| crystal | symmetry | method | average distance from the Mn site to its 12 nearest neighbors [Å] |
|---|---|---|---|
| MnNi₂ | C2/m, monoclinic | DFT (PBEsol) | 2.506 |